{"compound": "V2TaNbO8", "space_group": "C222", "method": "PET-OMat-S (machine-learned potential)", "volume of the conventional unit cell (24 atoms) [Å³]": 308.4, "volume per atom [Å³]": 12.85}
{"compound": "double perovskite La₂CoRuO₆", "method": "PET-OMat-S (machine-learned potential)", "volume of the unit cell (Z = 2) [Å³]": 253.9}